| compound | space group | case | method | remark | result |
|---|---|---|---|---|---|
| AlTi2V2N3 | P63/mmc, #194 | - | r²SCAN | - | 11 component of the elastic stiffness tensor in Voigt notation 426 GPa; 12 component of the elastic stiffness tensor in Voigt notation 105 GPa; 13 component of the elastic stiffness tensor in Voigt notation 107 GPa; 33 component of the elastic stiffness tensor in Voigt notation 408 GPa; 44 component of the elastic stiffness tensor in Voigt notation 146 GPa |
| K2NaFeO3 | Cmme | F substituting for O (next to 1 Fe), 1 in 12 | r²SCAN | - | net spin magnetisation per cell 1 μ_B; maximum local spin moment 3.679 μ_B |
| (100) TiV2C surface | Cmcm, #63 | TiV2C termination above TiV2C | r²SCAN | - | workfunction 3.51 eV |
| Sr2Au4In2Al | I4/mmm, #139 | - | r²SCAN | - | unscreened free-carrier plasma energy ħω_p 6.16 eV; minimum unscreened plasma energy over polarizations 5.89 eV; lowest plasmon energy ħω_pl 10.96 eV; localized surface plasmon resonance quality factor −ε_1/ε_2 at 633 nm 1.1; fraction of incident sunlight absorbed by an opaque specimen 27 %; VLT (10 nm film) 37 % |
| LaYO2F2 | P4mm, #99 | - | r²SCAN+D3(BJ) | - | cell volume per atom 14.6 A^3/atom |
| AuCu3 on Si(001) | - | - | r²SCAN with HSE06 band edges | this method failed its lab check | n-type SBH 0.54 eV; p-type SBH 0.58 eV |
| Ti3Sb | Cmcm | - | r²SCAN | - | maximum local spin magnetic moment μ_spin within a sphere 0.66 μ_B |
| Ag3Ni2O6 | C2/m, #12 | - | r²SCAN | - | magnetic moment per atom 0.09 μ_B/atom |
| HfZr2Pt2 | P4/mbm, #127 | - | r²SCAN | - | electronic density of states at the Fermi level N(E_F) 1.05 per eV per atom |
| α-NaFeO2 | R-3m, #166 | - | r²SCAN+U | - | EFG V_zz (Na) -1.14 ×10²¹ V/m²; Na quadrupolar asymmetry parameter η_Q 0.00; size of the Na NMR quadrupolar coupling C_Q 2.86 MHz; highest nuclear quadrupole resonance frequency of sodium 1.43 MHz; EFG V_zz (Fe) 2.23 ×10²¹ V/m²; Fe quadrupolar asymmetry parameter η_Q 0.00 |
| CrNbI6 | P-31m, #162 | - | r²SCAN | - | enthalpy of formation -0.60 eV atom⁻¹ |
| NaAgCu2Cl4 | I-42m, #121 | - | r²SCAN + spin-orbit coupling | - | split-off energy Δ_so 0.10 eV; valence-band spin splitting Δ_v 0.00 meV; spin splitting Δ_CB 0.00 meV |
| defect chalcopyrite HgAl2Se4 | - | V_Hg | r²SCAN with HSE06 band edges | further charges may be stable | full width at half maximum of the emission band at 300 K for electron capture at charge -1 0.32 eV |
| Zn3BeTe4 | I-42m, #121 | holes | HSE06 + spin-orbit coupling | - | largest ratio of power factor to scattering time at 300 K 5.7 ×10¹⁰ W/(m K² s); largest ratio of power factor to scattering time at 600 K 17 ×10¹⁰ W/(m K² s); largest ratio of power factor to scattering time at 900 K 31 ×10¹⁰ W/(m K² s) |
| LiNi6O6F | I4/mmm, #139 | - | HSE06 | - | largest unsigned sphere-projected magnetic moment among nickel sites 1.68 μ_B |
| Y2MgGeC | P4/mmm, #123 | - | r²SCAN | - | plasma energy 1.81 eV; √⟨v_F²⟩ 5.60 ×10⁵ m/s; ρ_0λ product 86.2 ×10⁻¹⁶ Ω m²; minimum plasma frequency 1.73 eV; maximum Drude plasma frequency 1.97 eV; ρ × λ (best axis) 71.6 ×10⁻¹⁶ Ω m² |
| (001) Cu2MoO4 surface | Fddd, #70 | Cu termination above 2 O, from the bulk band edges | r²SCAN | - | surface ionization potential 5.39 eV |
| (11-20) Sc2BiS surface | R-3m, #166 | slab thickness = 7.6 Å | rev-vdW-DF2 | doubtful: it includes the strain energy of another functional's geometry | surface energy 0.99 J m-2 |
| MnFe2Ni2 | R-3m, #166 | - | r²SCAN | - | a-axis lattice constant 4.107 angstrom; lattice parameter c 12.20 angstrom |
| YZn3Mn4O12 | Im-3, #204 | - | r²SCAN+U | - | saturation magnetisation μ_0M_s 0.77 T; spin polarization ratio at the Fermi level 100 % |
| Fe5Al | P4/mmm, #123 | - | r²SCAN | - | saturation magnetisation μ_0M_s 2.04 T; spin polarization ratio at the Fermi level -48 % |
| BaIn4I6 | Cm, #8 | - | r²SCAN+rVV10 | - | distance to the convex hull 68 meV per atom; atomization energy per atom 2.84 eV atom⁻¹; ρ_calc 4.92 g/cm3; E_form (SOC) -0.867 eV atom⁻¹ |
| (100) CeCuSb2 surface | P4/nmm, #129 | CeCuSb2 termination above CeCuSb2 | r²SCAN | - | surface energy 0.90 J m-2 |
| BiRuSe | P21/c | Br on Se's site | r²SCAN with HSE06 band edges | further charges may be stable | E(+1/0) - E_VBM 0.94 eV; E_CBM - E(+1/0) 0.01 eV |
| Mg5Ga2Sn2 | Cmce, #64 | - | r²SCAN | - | cell volume per atom 21.9 A^3/atom |
| HfZrCS | P63mc, #186 | - | r²SCAN | - | Fermi-level density of states g(E_F) in the presence of SOC 0.16 per eV per atom; cohesive energy per atom with spin-orbit coupling (SOC) 7.06 eV atom⁻¹ |
| rutile TiO2 | - | Mg_Ti–H_i pair | r²SCAN | sensitive to the host's soft mode; the host may rearrange around Mg_Ti–H_i(+1) | E(+1/-1) - E_VBM -0.31 eV |
| MgGaAlSe2STe | P1, #1 | - | DD-r²SCANH | - | theoretical electronic band gap 3.42 eV |
| B19 WIr | - | under biaxial strain of -2.25% in the (010) plane, other dimensions fixed | vdW-DF2 | - | min. optical phonon freq. at Γ (imag. as negative) 94.51 1/cm |
| Lu3TaO7 | C2221, #20 | - | r²SCAN | - | largest ω_LO among the polar modes 913 1/cm |
| amorphous germanium-antimony-tellurium-sulfur (19 at.% Ge, 8 at.% Sb, 8.8 at.% Te and 64.2 at.% S) | - | - | r²SCAN+D3 | a learned potential made the glass | ΔE_f -0.187 eV atom⁻¹ |
| rhombohedral perovskite LaCuO3 | - | - | HSE06 | - | min. optical phonon freq. at Γ (imag. as negative) -465.1 1/cm |